r²SCAN+rVV10 run on film of orthorhombic LaScO₃(001) on tetragonal CuInSe₂(110) finished: interface separation energy = 1.16 J/m², shortest nearest-neighbour distance across the interface = 1.93 Å, interface dipole potential = -1.16 eV
DFT-r2SCAN run on RbSb₂(PO₄)(SO₄)₂ (P1̄), (001) slab, terminated by a half layer of O over S, 2 O, a half layer of O and Rb finished: O surface-atom displacement along the outward normal, referenced to the slab center = -0.05 Å
DFT-r2SCAN run on CsCl-type iron monosilicide, (111) slab, terminated by Fe over Si finished: vacuum work function = 4.16 eV
DFT-HSE06 run on CaCoAlSi₂ (I4̄m2) finished: elastic tensor component C33 = 231.6 GPa, elastic tensor component C44 = 74.55 GPa, Poisson's ratio from the Hill-averaged bulk and shear moduli = 0.242, aggregate compressional wave velocity V_P = 7.196 km s⁻¹, speed of sound (shear waves, polycrystal) = 4.197 km s⁻¹, Debye temperature Θ_D from the average sound velocity = 549.3 K
r²SCAN+U run on LiCrV(PO₄)₂F₂ (P1) finished: effective mass m_n* for electrons 4° away from the a axis = 2.0 mₑ, m_e* at 16° from [011̄] = 27 mₑ
PBE0 run on baddeleyite-type hafnia, S dopant on an O site neighboring a W dopant on a Hf site (S_O–W_Hf) (remark: some electrons of S_O–W_Hf(-3) may be the host's own; some electrons of S_O–W_Hf(-4) may be the host's own; a level of S_O–W_Hf may be missing) finished: charge-state transition level (3-/4-) referenced to the VBM = 5.91 eV
r²SCAN+U run on K₂ZnPu₃O₁₂ (P1̄) finished: zz component of the K electric-field-gradient tensor in its principal axis system = -0.29 ×10²¹ V/m², asymmetry parameter of the electric field gradient at K = 0.95, K quadrupolar coupling constant C_Q (absolute value) = 0.418 MHz, max. NQR freq. (K) = 0.239 MHz, zz component of the Zn electric-field-gradient tensor in its principal axis system = 2.84 ×10²¹ V/m², asymmetry parameter of the electric field gradient at Zn = 0.48
DFT-r2SCAN run on Mg₅Pd₃ (P6̄2m) finished: mean Mg Bader volume = 6.7 Å3, mean Pd Bader volume = 34.6 Å3